compound & symmetry & method & remark & total magnetic moment [μB per formula unit] \\
\hline
Zn3Mg2SeS4 & I-4m2, no. 119 & r²SCAN & - & 0.00 \\
FeCoB (iron cobalt boride) & Fmmm, no. 69 & LDA & - & 2.61 \\
SrMnF6 (strontium manganese fluoride) & R-3m, no. 166 & RS-DDH & other calculations of this phase find no net moment & 3.00 \\
VKTeO5 & P21/c, no. 14 & r²SCAN+rVV10 & - & 0.00 \\
HgCd2ZnO4 & Pmn21 & r²SCAN & - & 0.00 \\
KBiC2O6 & P21, no. 4 & rev-vdW-DF2 & - & 0.00 \\
L21 FeCo2Ge & - & GGA-PBE & - & 5.66 \\
ZrFe3B2 (zirconium iron boride) & P6/mmm, no. 191 & GGA-PBEsol & other calculations of this phase find no net moment & 2.41 \\
Sn2GeWSe5 & Pc, no. 7 & HSE06+D3 & - & 0.00 \\
RbCuNiF6 & F-43m & r²SCAN+U & - & 0.00 \\
SnHgAgSr4Sb & P4/mmm, no. 123 & r²SCAN & - & 0.00 \\
ScBr (scandium bromide) & R-3m, no. 166 & r²SCAN+rVV10 & the magnetic order is undecided & 0.85 \\